Computed values

When orthorhombic As₄In₅Sb (Imm2) is calculated with PBEsol, the lowest optical-branch frequency at the BZ center (negative for an imaginary mode) is 37.33 1/cm. When hexagonal RbScTe₂ (P6₃/mmc) is calculated with PBEsol, the lowest optical-branch frequency at the BZ center (negative for an imaginary mode) is 32.33 1/cm. When trigonal Al₂NiPt₃Y₂ (P3m1) is calculated with PET-OMat-S (machine-learned potential), the lowest optical-branch frequency at the BZ center (negative for an imaginary mode) is 63.59 1/cm. When InAl3N2As2 (P3m1) is calculated with r2SCAN, the lowest optical-branch frequency at the BZ center (negative for an imaginary mode) is 52.52 1/cm. We ran rVV10 on monoclinic Cl₃Cu (C2/m) (remark: not the ground state) and found that its lowest optical-branch frequency at the BZ center (negative for an imaginary mode) is 91.84 1/cm. When tetragonal GaH₅Rb₂ (I4mm) is calculated with WC, the lowest optical-branch frequency at the BZ center (negative for an imaginary mode) is -257.7 1/cm. We ran rVV10 on trigonal Al₂Cd₂Se₅ (P3̄m1) and found that its lowest optical-branch frequency at the BZ center (negative for an imaginary mode) is 33.13 1/cm. In experiments on CdSe (hexagonal, P63mc), the thermal conductivity is 6.9 W/(m K) (single crystal, along c, undoped). In experiments on CdSe (hexagonal, point group 6mm, P63mc), the thermal conductivity is 6.2 W/(m K) (single crystal, in the basal plane, 293 K). In experiments on CdSe (wurtzite, P63mc), the thermal conductivity is 0.09 W/(cm K) (300 K). When rhombohedral CdSe (cadmium selenide) (R3m) is calculated with r2SCAN, the lowest optical-branch frequency at the BZ center (negative for an imaginary mode) is 31.57 1/cm, the mean phonon thermal conductivity κph at a temperature of 300 K is 7.327 W m⁻¹ K⁻¹, the lattice contribution to the thermal conductivity normal to the c axis at 300 K is 7.473 W m⁻¹ K⁻¹, the c-axis component of the lattice thermal conductivity tensor at 300 K is 7.034 W m⁻¹ K⁻¹ and the directionally averaged lattice thermal conductivity at 300 K without isotope scattering is 7.502 W m⁻¹ K⁻¹. We ran PBEsol on cubic CsNa₂Sb (Fm3̄m) and found that its lowest optical-branch frequency at the BZ center (negative for an imaginary mode) is 62.33 1/cm and its signed birefringence (nε − nω) is 0.000. When hexagonal CCaFO₃Rb (P6̄m2) is calculated with r²SCAN+D3(BJ), the lowest optical-branch frequency at the BZ center (negative for an imaginary mode) is 80.15 1/cm, the ε∞ (isotropic average) is 2.404, the static refractive index n(0) averaged over directions is 1.550 and the signed birefringence (nε − nω) is -0.112. We ran PET-OMAD-S (machine-learned potential) on tetragonal In₆Ir (P4/mmm) (under biaxial strain of -2% in the (001) plane) and found that its lowest optical-branch frequency at the BZ center (negative for an imaginary mode) is 26.88 1/cm. We ran HSE06 on hexagonal Ge₂Pt₃Sn (P6/mmm) and found that its lowest optical-branch frequency at the BZ center (negative for an imaginary mode) is -27.71 1/cm. We ran HSE06 on C49-titanium disilicide (+4.5% strain along [001], no Poisson relaxation) and found that its lowest optical-branch frequency at the BZ center (negative for an imaginary mode) is 185.8 1/cm. We ran Stillinger-Weber (force field) on Cd4HgSe5 (R3m) (at 2 GPa) and found that its lowest optical-branch frequency at the BZ center (negative for an imaginary mode) is 35.47 1/cm. We ran PET-OMat-S (machine-learned potential) on orthorhombic CN (Pnnm) and found that its lowest optical-branch frequency at the BZ center (negative for an imaginary mode) is 360.8 1/cm. We ran PET-OMat-S (machine-learned potential) on tetragonal InScZn₂ (P4/mmm) and found that its lowest optical-branch frequency at the BZ center (negative for an imaginary mode) is 70.92 1/cm.